{"compound": "triclinic CaHfSe3", "space_group": "P-1, No. 2", "method": "r²SCAN+rVV10+SOC", "remark": "doubtful: it includes the strain energy of another functional's geometry", "heat of formation [eV/atom]": -1.69}
{"compound": "hexagonal ScGa3O6", "space_group": "P-6m2, No. 187", "method": "r2SCAN", "heat of formation [eV/atom]": -2.35}
{"compound": "KPS2", "space_group": "P-3m1", "method": "r2SCAN", "heat of formation [eV/atom]": -0.43}
{"compound": "trigonal Ti2Se3", "space_group": "P-31c, No. 163", "method": "r2SCAN", "heat of formation [eV/atom]": -1.36}